Computed values

We ran r2SCAN+rVV10 on monoclinic KYCuBr5 [C2/c] and found that its hole mass (along b) is 4.0 m_e, its hole mass (along a) is 6.7 m_e and its hole mass (normal to the ab plane) is 20 m_e.
We ran r2SCAN+rVV10 on Fr3KH4 [Cmmm] and found that its hole mass (along a) is 0.56 m_e, its hole mass (along c) is 0.56 m_e and its hole mass (along b) is 1.3 m_e.
When rhombohedral Na4ScRh3O8 [R-3m] is calculated with DFT (r2SCAN), the hole mass (in the ab plane) is 7.4 m_e and the hole mass (along c) is 4.2 m_e.
We ran DFT (r2SCAN) on rhombohedral Na4TlRh3O8 [R-3m] and found that its hole mass (in the ab plane) is 1.9 m_e and its hole mass (along c) is 6.0 m_e.
When triclinic Cs4Ga2Se5 [P-1] is calculated with r2SCAN+rVV10, the hole mass (at 5° from [1−10]) is 5.0 m_e, the hole mass (at 18° from c) is 13 m_e and the hole mass (at 19° from [11−1]) is 28 m_e.
We ran DFT (r2SCAN) on orthorhombic Li4PbO4 (lithium orthoplumbate) [Cmcm] and found that its hole mass (along a) is 4.0 m_e, its hole mass (along c) is 4.1 m_e and its hole mass (along b) is 4.4 m_e.
We ran r2SCAN+rVV10 on triclinic C8H18Cu3N12O6S2 [P-1] and found that its hole mass (at 15° from the normal to the bc plane) is 4.2 m_e, its hole mass (at 20° from [01−1]) is 11 m_e and its hole mass (at 19° from [011]) is 23 m_e.
When trigonal CsRb2H3 [P-3m1] is calculated with r2SCAN+rVV10, the hole mass (in the ab plane) is 1.1 m_e and the hole mass (along c) is 0.77 m_e.
We ran DFT (r2SCAN) on triclinic Ba2WN3 [P-1] and found that its hole mass (at 20° from [11−1]) is 5.3 m_e, its hole mass (at 13° from c) is 11 m_e and its hole mass (at 12° from the normal to the bc plane) is 17 m_e.
We ran DFT (r2SCAN) on monoclinic MgSc2HfN4 [P2/m] and found that its hole mass (at 11° from [10−1]) is 0.45 m_e, its hole mass (along b) is 0.68 m_e and its hole mass (at 11° from [101]) is 0.88 m_e.
When triclinic C24H32N2NiO10 [P-1] is calculated with r2SCAN+rVV10, the hole mass (along a) is 3.3 m_e.
When orthorhombic RbNiThS3 [Cmcm] is calculated with r2SCAN+rVV10, the hole mass (along a) is 2.4 m_e and the hole mass (along c) is 3.2 m_e.